Calculated properties

compound	symmetry	system	functional	remark	result	observed
Ba₂OTe	P4/nmm	La_Ba center, Wyckoff site 2a, x = 0.75, y = 0.25, z = 0	HSE	-	(0/+) donor level above the valence band 2.58 eV; (0/+) donor level below the conduction band 0.02 eV	-
BaSrCaMoO₆	F4̄3m	-	r2SCAN shifted to the HSE06 gap	-	direct optical absorption onset E_onset at 10 μm⁻¹ 4.02 eV; α at 589 nm (direct transitions only) 0.00 per μm; theoretical maximum power conversion efficiency of a 0.5 μm thick solar cell from direct absorption 0.4 %	-
LaPdO₃	R3̄c	-	r²SCAN	-	imaginary dielectric function ε2 (interband only) at 3 eV 3.3; imaginary dielectric function ε2 (interband only) at 5 eV 3.4	-
ScNi₄Zn	F4̄3m	-	r²SCAN	-	net spin moment 0.00 μB per atom	-
MnFe₃Al	P2₁/c	-	r²SCAN	-	partial DOS of Mn 3d states at EF per eV and Mn atom 0.55; partial DOS of Fe 3d states at EF per eV and Fe atom 0.54; partial DOS of Al 3p states at EF per eV and Al atom 0.23	-
CsAuCdTe₂	Cmme	-	HSE	-	lowest zone-center optical phonon frequency (negative if imaginary) 24.54 cm^-1	-
A-type lanthanum sesquioxide	-	Al_La-Oᵢ pair	HSE	-	binding energy for Al_La⁺ + Oᵢ⁰ ⇌ (Al_La-Oᵢ)⁺ (positive means attraction) 0.32 eV; binding energy for Al_La⁰ + Oᵢ⁰ ⇌ (Al_La-Oᵢ)⁰ (positive means attraction) -0.06 eV; binding energy for Al_La⁰ + Oᵢ²⁻ ⇌ (Al_La-Oᵢ)²⁻ (positive means attraction) 0.54 eV	-
lithium aluminium chloride	P2₁/c	-	r²SCAN	-	effective mass of electrons 0.51 mₑ	-
Tb₃Pd₇P₄	C2/m	-	r²SCAN	-	average Bader volume of Tb 15.5 Å³; average Bader volume of Pd 17.0 Å³; average Bader volume of P 16.9 Å³	-
AgCuIn₂S₄	Fmm2	-	HSE	-	calculated band-gap energy 1.14 eV	-
Y4RuCu2Zn	R-3m	-	r²SCAN	metallic, and in good metals electrons carry most of the heat	B/G ratio 2.29; longitudinal speed of sound 4.46 km/s; S-wave velocity VS 2.34 km/s; mean sound velocity vm 2.62 km/s; Debye temperature TD 283 K; κph,min 0.67 W m-1 K-1	-
elemental silicon	C2/m	-	r²SCAN	-	static relative permittivity 12.0	Si (Fd-3m): static permittivity 12 (298 K)
Sn₅SbSe₄	I4/m	-	r2SCAN+rVV10	-	Vzz(Sb) 16.6 ×10²¹ V/m²; (Vxx − Vyy)/Vzz at the Sb site 0.00; magnitude of CQ(Sb) 218 MHz; Sb NQR frequency ν_NQR (highest line) 65.3 MHz; Vzz(Se) -2.52 ×10²¹ V/m²; (Vxx − Vyy)/Vzz at the Se site 0.32	-
Ca₂LaRhPt₂Pb₃	Amm2	-	r²SCAN	-	ρλ figure of merit along the worst transport axis 26.1 ×10⁻¹⁶ Ω m²	-
YSnF₇	P2₁/c	Snᵢ center	r2SCAN with HSE06 band edges	further charges may be stable	(2+/4+) transition level above the valence band 1.73 eV; (2+/4+) transition level below the conduction band 5.94 eV; (0/2+) transition level above the valence band 4.96 eV; (0/2+) transition level below the conduction band 2.71 eV	-
PZT 75/25	Cm	holes in the valence band	HSE06 + SOC	-	Seebeck coefficient at 300 K and a carrier concentration of 1e+18 cm⁻³ 556 μV K⁻¹; Seebeck coefficient at 300 K and a carrier concentration of 1e+19 cm⁻³ 359 μV K⁻¹; Seebeck coefficient at 300 K and a carrier concentration of 1e+20 cm⁻³ 173 μV K⁻¹; Seebeck coefficient at 300 K and a carrier concentration of 1e+21 cm⁻³ 63 μV K⁻¹	-
Cr₃B₄	Immm	uniaxially strained by -2.4% along [001]	r²SCAN	-	density of states within about 0.2 eV of the Fermi energy 0.633 states/eV per atom; E(ε) − E(0) 8.768 meV atom⁻¹; applied uniaxial stress (σ > 0 for tension) -14.68 GPa	-
Sc2Rh4GaGe	P4/mmm	-	r²SCAN	-	dNN(Rh–Ga) 2.68 Å; dNN(Rh–Ge) 2.68 Å; dNN(Sc–Rh) 2.68 Å	-
CaCu₃Sn₄O₁₂	Im3̄	v_Cu⁰ center, relative to the pure elements, supercell of 40 atoms	SevenNet-0 (machine-learned potential)	-	formation enthalpy 1.92 eV	-
ZrFe₅B₂	Immm	ferromagnetically ordered	HISS	-	density of states within about 0.2 eV of the Fermi energy 0.325 states/eV per atom; spin polarization P close to the Fermi level -14.66 %; maximum site-projected spin moment 2.953 Bohr magnetons	-
CsZr₂(AsO₄)₃	R3̄c	-	r2SCAN + SOC	-	bandgap (r2SCAN, SOC included) 5.38 eV	-
Al₃BAs₂P₂	Fmm2	-	GGA-PBEsol	doubtful	average high-frequency dielectric constant 10.07; zero-frequency electronic refractive index (directional average) 3.173	-
CsZnAuS₂	Cmme	-	r2SCAN+rVV10	-	E_hull 0.0 meV atom⁻¹; cohesive energy per atom 3.43 eV/atom; crystallographic density Dx 5.96 g/cm3; ΔEf with SOC -0.934 eV/atom	-
Mn2Co2Ni2SnGe	Amm2	-	r²SCAN	-	shear elastic modulus 75 GPa; tensile modulus 194 GPa	-
C₁₆H₁₃BrO₄	P1̄	-	r2SCAN+rVV10	-	dNN(C–H) 1.08 Å; dNN(C–O) 1.22 Å; NN C–C separation 1.38 Å; dNN(C–Br) 1.90 Å	-
BaPdIn₅	P4/mmm	-	r²SCAN	-	Vzz(Ba) 2.31 ×10²¹ V/m²; (Vxx − Vyy)/Vzz at the Ba site 0.00; magnitude of CQ(Ba) 13.2 MHz; Ba NQR frequency ν_NQR (highest line) 6.59 MHz	-
Al₅P₂As₂Sb	R3m	-	r2SCAN+SOC	-	hole conductivity effective mass (directional harmonic mean) 0.277 mₑ	-
NiAlSi(011̄5) surface	R3̄m	spin polarization neglected	r²SCAN	-	vacuum work function 4.81 eV	-
AgCu2GaSe4	I-42m	-	PET-OMat-S (machine-learned potential)	-	heat of formation -0.28 eV/atom	-
Y₂IrZnC	P4/mmm	-	r²SCAN	-	partial DOS of Y 4d states at EF per eV and Y atom 0.73; partial DOS of Ir 5d states at EF per eV and Ir atom 0.49; partial DOS of Zn 3d states at EF per eV and Zn atom 0.012; partial DOS of C 2p states at EF per eV and C atom 0.20	-
Ba₅SnGe₂	I4/mcm	-	r²SCAN	-	stiffness coefficient c11 47.1 GPa; stiffness coefficient c12 17.5 GPa; stiffness coefficient c13 16.8 GPa; stiffness coefficient c33 36.4 GPa; stiffness coefficient c44 18.0 GPa; stiffness coefficient c66 20.8 GPa	-
C₁₈H₁₈N₄O₈S₂Zn	P1̄	-	r2SCAN+rVV10	-	band gap pressure coefficient -75.5 meV/GPa; calculated derivative of the band gap with respect to ln V 1.50 eV; calculated direct band gap deformation potential ∂Eg,dir/∂ln V 1.70 eV; incompressibility K 19.9 GPa	-